DFT results

DFT-r2SCAN predicts that NbCoIr2 in Amm2, #38 has a d ln M/d ln V of 2.16 and a bulk modulus (K) of 279 GPa.